GGA-PBEsol gives orthorhombic aluminium oxide hydroxide (Pmn21, no. 31) a volume of the unit cell (Z = 2) of 56.00 Å³. PET-OMat-S (machine-learned potential) gives L12 ScPd3 (Pm-3m, no. 221) a cell volume V (4 atoms) of 64.33 Å³ and a volume per atom of 16.08 Å³. r2SCAN meta-GGA gives orthorhombic rubidium hydroxide (Pbcm, no. 57) a unit cell volume (Z = 4) of 199.1 Å³. BEEF-vdW gives hexagonal SrMn2Al9 (P6/mmm, no. 191) a unit-cell volume of 219.1 Å³ and a number of formula units Z of 1. r2SCAN meta-GGA gives Ca2MoN3 (C2/c) a unit cell volume (Z = 8) of 696.0 Å³. GGA-PBEsol predicts that BaCu2Ge2 (I4/mmm) has a volume of the conventional unit cell of 194.0 Å³ and a number of formula units Z of 2. PET-OMAD-S (machine-learned potential) gives monoclinic Ni5Ge3 (C2/c, no. 15) a unit-cell volume of 382.6 Å³ and a number of formula units Z of 4. N12 gives tetragonal Ba2Mg2Sb2O (I4/mmm, no. 139) a unit-cell volume (14 atoms) of 371.0 Å³. r2SCAN meta-GGA gives tetragonal CsYH4 (P4/mbm, no. 127) a unit cell volume of 248.2 Å³ and a number of formula units Z of 2. r2SCAN meta-GGA predicts that NdAgCl4 (I41/a) has a conventional cell volume (Z = 4) of 621.1 Å³ and a volume per atom of 25.88 Å³. BLYP gives tetragonal Pd2NiSn (P4/mmm, no. 123) a cell volume (Z = 1) of 66.05 Å³ and a volume per atom of 16.51 Å³. GGA-PBEsol gives CoIn2TiN4 (P-6m2) a volume of the conventional unit cell of 103.2 Å³, a number of atoms in the cell of 8 and a volume per atom of 12.90 Å³. r2SCAN meta-GGA gives Ba2HfIrO6 (R-3m) a cell volume (hexagonal axes) of 868.2 Å³, a number of atoms in the cell of 60 and a volume per atom of 14.47 Å³. r²SCAN+rVV10 gives tetragonal ordered Cs0.5Li0.5Br (P4/nmm, no. 129) a volume of the conventional unit cell (8 atoms) of 258.3 Å³. r2SCAN meta-GGA predicts that hexagonal CaAgAs (P63/mmc, no. 194) has a cell volume V of 134.3 Å³, a number of atoms in the cell of 6 and a volume per atom of 22.38 Å³. r2SCAN meta-GGA predicts that rhombohedral Mo3N2 (R-3m, no. 166) has a volume of the unit cell (hexagonal axes, 15 atoms) of 168.0 Å³ and a volume per atom of 11.20 Å³. GGA-PBEsol predicts that monoclinic Fr3YLu2S6 (C2/m, no. 12) has a conventional cell volume of 668.5 Å³ and a number of formula units Z of 2. vdW-DF-C09 predicts that tetragonal Lu2VAsS8 (I-4m2, no. 119) has a volume of the unit cell of 556.7 Å³, a number of atoms in the cell of 24 and a volume per atom of 23.20 Å³. EAM (force field) predicts that Co7Cu (Fm-3m) has a unit cell volume (Z = 4) of 359.4 Å³. r²SCAN+rVV10 predicts that tetragonal CaAg2S2 (P41212, no. 92) has a unit-cell volume (20 atoms) of 405.8 Å³. MACE-MPA-0 (machine-learned potential) predicts that tetragonal TiRu2Ni (P4/mmm, no. 123) has a conventional cell volume of 53.61 Å³ and a number of formula units Z of 1. GGA-PBEsol predicts that cubic perovskite barium lead oxide has a unit cell volume (5 atoms) of 80.65 Å³ and a volume per atom of 16.13 Å³. r2SCAN meta-GGA gives cubic Hf3ZrCN3 (Pm-3m, no. 221) a cell volume (Z = 1) of 95.36 Å³. r2SCAN meta-GGA predicts that tetragonal La3WN5 (I4/mcm, no. 140) has a unit cell volume (36 atoms) of 569.5 Å³.